DFT results

With r2SCAN+rVV10, we obtain for Ga₂SeS (P3̄m1) (temperature: 300 K) a median velocity of phonons carrying heat along the worst-conducting direction of 1.3 km/s and a median phonon lifetime (heat-carrying modes, minimum-κ direction) of 81 ps.
With GW (G0W0 from PBE), we obtain for AgC₂N₃ (silver dicyanamide) (Pnma) (ε_[001] = -2%, uniaxial) a calculated E_gap of 5.5 eV.
Calculations on Mg₂SeS (R3̄m) (temperature: 900, bands: hse06, carriers: electrons, doping: 19) with AMSET without the carriers' screening of phonons (r2SCAN's bands fitted to HSE06's, with spin-orbit coupling) yield a S (AMSET, n_e = 10¹⁹ cm⁻³, T = 900 K) of -380 μV/K, an AMSET-calculated power factor (PF) at 900 K, maximised over electron concentration of 9.1 μW/(cm K²), a maximum n-type power factor along the best axis at 900 K (AMSET) of 9.1 μW/(cm K²), a best-to-worst-axis S²σ ratio at 900 K from AMSET, at the electron concentration that maximizes the best-axis S²σ of 1.0 and a maximum n-type thermoelectric figure of merit at 900 K for an assumed κ_L of 0.53.
Calculations on Au₂RuO₅ (gold ruthenium oxide) (Pbam) with r²SCAN yield a ρ of 8.66 g/cm^3, a signed distance to the hull of all other phases (positive above) of 56 meV per atom, an atomization energy per atom of 3.90 eV atom⁻¹ and a density of states at the Fermi level of 0.34 per eV per atom.
With r²SCAN, we obtain for LaY₂Mg₃Ir₃ intermetallic (Amm2) a mean net atomic charge of La from Bader analysis of 1.31 e, a mean net atomic charge of Y from Bader analysis of 1.64 e, a mean net atomic charge of Mg from Bader analysis of 1.46 e and a mean net atomic charge of Ir from Bader analysis of -2.99 e.
With PBEsol+DMFT, we obtain for Hf₂PtPd intermetallic (Cmmm) a largest persistent d-electron local moment in the paramagnet of 0.024 μ_B, a largest equal-time local magnetic moment of any d shell of 0.805 μ_B and a quasiparticle mass renormalisation of 1.006.
With GFN1-xTB (tight binding), we obtain for GaAl₄P₂As₃ (Imm2) a K_0 of 66 GPa.
Calculations on LaYO2 (R-3m) with r²SCAN yield an a of 3.853 Å, a unit-cell parameter c of 19.49 Å, a ρ of 5.163 g/cm^3, an average distance from each atom to its closest neighbor of 2.247 Å, a shortest Y–neighbor distance in the first coordination shell of 2.173 Å and a maximum first-shell bond length around yttrium of 2.173 Å.